First-principles data

Bi(HSeO$_{3}$)(SeO$_{3}$) in #36, (100) face, outermost layer 2 O, subsurface BiHSe$_{2}$O$_{2}$ / r²SCAN+rVV10 / specific surface energy 0.30 J/m^2